DFT results

Task: estimate the DFT (PBE) result for Ca2ScTaO6 [P4/mmm].
Answer: volume of the conventional unit cell (10 atoms) 130.6 Å³

Task: estimate the PET-MAD-S 1.6 (machine-learned potential) result for Na₂CuBiF₆ [P4/mmm].
Answer: volume of the conventional unit cell 171.1 Å³ and number of atoms in the cell 10

Q: What does DFT (PBE) give for Hf9V3WP [P63/mmc]?
A: The unit cell volume (Z = 2) is 541.8 Å³.

Q: What does hybrid DFT (HSE06) give for CsCdAuS₂ [Cmme]?
A: The conventional cell volume (20 atoms) is 592.8 Å³ and the volume per atom is 29.64 Å³.

Q: What does r²SCAN+rVV10 give for CsPd₃Bi₂ [I4mm]?
A: The unit cell volume is 316.2 Å³ and the number of atoms in the cell is 12.

Q: What does r²SCAN+rVV10 give for molybdenum disulphide [P6̄m2]?
A: The volume of the conventional unit cell is 59.31 Å³ and the number of atoms in the cell is 3.

Q: What does DFT (PBE) give for Ga₃PAs₂ [I4̄m2]?
A: The unit-cell volume (12 atoms) is 272.7 Å³.

Task: estimate the hybrid DFT (HSE06) result for YRh₂Sn [I4/mmm].
Answer: unit cell volume (8 atoms) 142.6 Å³ and volume per atom 17.82 Å³

Q: What does r²SCAN+rVV10 give for Y₄Zr₄O₅N₄I₆ [I4̄m2]?
A: The unit cell volume (46 atoms) is 985.3 Å³ and the volume per atom is 21.42 Å³.

Q: What does DFT (LDA) give for In₂SiS [R3̄m]?
A: The cell volume V (hexagonal axes) is 250.6 Å³ and the number of formula units Z is 3.

Task: estimate the DFT (r2SCAN) result for PbLaO2Cl [P4/mmm].
Answer: volume of the conventional unit cell 213.4 Å³ and number of atoms in the cell 10

Q: What does DFT (r2SCAN) give for LaMoBO6 [P21/c]?
A: The unit cell volume (Z = 8) is 925.9 Å³.

Q: What does PET-OMat-S (machine-learned potential) give for HfZrN2 [P4/mmm]?
A: The volume of the conventional unit cell is 142.7 Å³ and the number of atoms in the cell is 12.

Task: estimate the DFT (r2SCAN) result for Cs₂CaCl₄ [I4/mmm].
Answer: unit cell volume 501.1 Å³ and number of formula units Z 2

Task: estimate the DFT (r2SCAN) result for VSi2 [I4/mmm].
Answer: unit-cell volume (6 atoms) 75.30 Å³

Q: What does PBE+D3(BJ) give for WReS₃Se [P3m1]?
A: The unit-cell volume (6 atoms) is 106.1 Å³.